Task: estimate the r2SCAN+rVV10 result for Fm-3m CaF2(110) on Pm-3m Sr3BiN(110).
Answer: work of separation 0.66 J/m², shortest distance across 2.50 Å and interface dipole -0.33 eV

Q: What does r2SCAN+U give for Mg14NiMnO16 in Pmmm (at 300 K)?
A: The cubic forces at classical thermal displacements percent of harmonic is 13 and the four phonon percent of heat carrying phonons scattering is 4.

Q: What does r2SCAN+rVV10 give for C4H4O4 in Pc, monoclinic?
A: The energy above hull is 174 meV/atom, the cohesive energy is 5.00 eV/atom and the density is 1.80 g/cm³.

Task: estimate the OFR2 result for BaS6 in C2/c, monoclinic.
Answer: volume 26 Å³/atom

Q: What does r2SCAN+U give for MoPb2RbF8 in P2/m, monoclinic?
A: The field gradient Vzz (Mo) is -3.84 ×10²¹ V/m², the field gradient's asymmetry (Mo) is 0.69, the quadrupole coupling size (Mo) is 2.04 MHz and the highest NQR line (Mo) is 0.569 MHz.

Task: estimate the r²SCAN result for La6CoRu in R-3.
Answer: nearest neighbours (La–Co) 2.78 Å and nearest neighbours (La–Ru) 2.83 Å

Q: What does r²SCAN give for RhNiY in Imma, orthorhombic?
A: The electrons per atom (filled shells, Y 4d) is 2.2, the band centre from the Fermi level (filled shells, Y 4d) is -2.63 eV, the electrons per atom (filled shells, Ni 3d) is 8.8, the band centre from the Fermi level (filled shells, Ni 3d) is -1.83 eV, the electrons per atom (filled shells, Rh 4d) is 8.4 and the band centre from the Fermi level (filled shells, Rh 4d) is -2.71 eV.

Q: What does r2SCAN+rVV10 with HSE06 band edges give for a Sr_Ac center in actinium chloride (AcCl3) in P6_3/m, hexagonal (optimal growth conditions for forming the defect) (remark: further charges may be stable)?
A: The formation energy with Fermi level in mid gap is -0.27 eV.

Task: estimate the r²SCAN result for YB in Cmcm, orthorhombic.
Answer: highest phonon energy 120 meV

Q: What does r²SCAN give for AgLi2F4 in C2/c, monoclinic?
A: The volume is 11 Å³/atom.

Task: estimate the r²SCAN result for Ti3Ba4O10 in Fmm2, orthorhombic.
Answer: density 5.95 g/cm³, energy above competing phases 4 meV/atom and cohesive energy 6.32 eV/atom

Task: estimate the r2SCAN+rVV10 with HSE06 band edges result for a Eu_La center in LaSbS2Br2 in P2_1/c, monoclinic (at (0.38, 0.62, 0.26), Wyckoff 4e, for the growth condition that minimizes the defect's E_f).
Answer: formation energy with Fermi level at valence band top (charge 0) 0.39 eV and formation energy with Fermi level at valence band top (charge -1) 1.59 eV